First-principles data

Within r²SCAN, a neutral Al vacancy (site 4 of 6) in Al6NP4As (Pm) (48-atom cell) is found to have an average nearest-neighbor outward relaxation at the defect site of -0.151 Å and a max. displacement of host atoms of 0.314 Å.
Within r²SCAN, the neutral cobalt vacancy in Ba$_2$Cu$_2$CoO$_2$S$_2$ (#139) (36-atom simulation cell) is found to have an average nearest-neighbor outward relaxation at the defect site of 0.236 Å and a max. displacement of host atoms of 0.237 Å.
The neutral indium vacancy (site 2 of 2) in Au$_{15}$AgIn$_4$ (#123) (40-atom simulation cell) was studied in r²SCAN, where its average nearest-neighbor outward relaxation at the defect site equals -0.066 Å and its max. displacement of host atoms equals 0.110 Å.
A neutral silicon-on-titanium antisite defect in TiSi$_4$C$_5$ (#44) (50-atom simulation cell) was studied in HSE, where its average nearest-neighbor outward relaxation at the defect site equals -0.105 Å and its max. displacement of host atoms equals 0.122 Å.
Within r²SCAN+D3(BJ), the neutral iodine vacancy in GaSI (#31) (36-atom simulation cell) is found to have an average nearest-neighbor outward relaxation at the defect site of -0.910 Å and a max. displacement of host atoms of 0.911 Å.
A neutral palladium-on-aluminum antisite defect in Sr$_3$Pd$_7$Al$_2$ (#12) (36-atom simulation cell) was studied in r²SCAN, where its average nearest-neighbor outward relaxation at the defect site equals 0.134 Å and its max. displacement of host atoms equals 0.195 Å.
Within GGA-PBEsol, the neutral gadolinium vacancy (6-fold site) in GdCo$_3$Ga$_2$ (#191) (36-atom simulation cell) is found to have an average nearest-neighbor outward relaxation at the defect site of -0.018 Å and a max. displacement of host atoms of 0.030 Å.
The neutral antimony vacancy (site 6 of 8) in In$_5$Al$_3$Sb$_8$ (#8) (48-atom simulation cell) was studied in r²SCAN, where its average nearest-neighbor outward relaxation at the defect site equals -0.543 Å and its max. displacement of host atoms equals 0.575 Å.